Computed values

Crystal & Space group & Theory & Mean distance from the Bi site to its 6 nearest neighbours [Å] \\
\hline
CoBiS4 & #12 & r2SCAN+rVV10 & 2.645 \\